Sr2PBr (I41/amd) by r²SCAN => unit-cell volume 504.1 Å³, number of atoms in the cell 16
ZnGa2Te2Se2 (C2) by r²SCAN => cell volume V (14 atoms) 386.1 Å³
Ti2Ni5Pt (C2/m) by r²SCAN => unit cell volume (32 atoms) 386.6 Å³, volume per atom 12.08 Å³
TiWNi2Si4 (P2/m) by PBEsol => unit cell volume (8 atoms) 104.0 Å³, volume per atom 12.99 Å³
Nb4CuGaC2 (P-6m2) by PBEsol => volume of the unit cell (Z = 1) 111.3 Å³, volume per atom 13.92 Å³
TlMn2S4 (P2/m) by r²SCAN => cell volume V (7 atoms) 158.6 Å³
PtCOI2 (C2/c) by r²SCAN+rVV10 => unit cell volume 1133 Å³, number of formula units Z 8
NaAgCdPbO4 (I-4) by r²SCAN => unit cell volume (Z = 2) 268.5 Å³, volume per atom 16.78 Å³
Y3Pd5Ag (P63/mcm) by r²SCAN => unit cell volume 348.3 Å³, number of formula units Z 2
TiMoN2 (P63/mmc) by PBE => unit cell volume 79.26 Å³, number of formula units Z 2
Tl3YbSe3 (P21/m) by r²SCAN+rVV10 => unit-cell volume (Z = 2) 429.8 Å³
Ta3HfO8 (I4/mmm) by HSE06 (remark: doubtful: the cell's symmetry or starting geometry may have kept it from a lower structure) => unit cell volume (Z = 2) 247.4 Å³, volume per atom 10.31 Å³
2H-WSe2 (P63/mmc) by r²SCAN+D3(BJ) => unit-cell volume (Z = 2) 123.1 Å³
ordered Hg0.25Zn0.75Se0.25Te0.25S0.5 (Pmm2) by PBEsol => unit cell volume (8 atoms) 186.6 Å³
BaAl2Te4 (Cccm) by PBEsol => volume of the unit cell 956.9 Å³, number of atoms in the cell 28
rubidium bromide (Pm-3m) by MACE-MPA-0 (machine-learned potential) => unit cell volume 73.45 Å³, number of atoms in the cell 2
RbVF3 (P63/mmc) by r²SCAN+U => unit cell volume (20 atoms) 309.4 Å³
Ag2SnSi (Pmn21) by r²SCAN => unit cell volume 160.0 Å³, number of formula units Z 2
Ru3Ni (Imm2) by HSE03 => cell volume (Z = 2) 101.2 Å³
NiRuRh (Imm2) by r²SCAN => conventional cell volume 75.60 Å³, number of formula units Z 2
CaCu2 (Imma) by SG4 => conventional cell volume (Z = 4) 215.2 Å³
Au3AgNi2 (P4/mmm) by EAM (force field) => cell volume (Z = 1) 89.92 Å³
MgTiRhGa (F-43m) by LAK => volume of the unit cell (Z = 4) 246.2 Å³, volume per atom 15.39 Å³
SnSi2O6 (C2) by PBEsol => conventional cell volume (18 atoms) 253.9 Å³
MoReS2Te2 (Pm) by PBE+D3(BJ) => volume of the conventional unit cell 249.0 Å³, number of atoms in the cell 12
ordered Ba1.5Ca0.5WO3F4 (P1) by PET-OMat-S (machine-learned potential) => volume of the unit cell (20 atoms) 318.4 Å³, volume per atom 15.92 Å³
ZrVMo2N4 (P2/m) by PBEsol => unit cell volume 79.73 Å³, number of formula units Z 1
Cs3SnF5 (I4cm) by r²SCAN => unit cell volume (Z = 4) 902.5 Å³, volume per atom 25.07 Å³
Ta2Fe21B6 (Fm-3m) by r²SCAN => cell volume V 1228 Å³, number of atoms in the cell 116
VCu6Zn5 (Cmmm) by r²SCAN => cell volume V 302.9 Å³, number of atoms in the cell 24, volume per atom 12.62 Å³
Ge3Bi2Te6 (R3m) by rVV10 => unit-cell volume (hexagonal axes) 1070 Å³, number of formula units Z 3, volume per atom 32.41 Å³
Pb3CdSeTe3 (Cm) by SevenNet-l3i5 (machine-learned potential) => unit cell volume (Z = 2) 516.3 Å³, volume per atom 32.27 Å³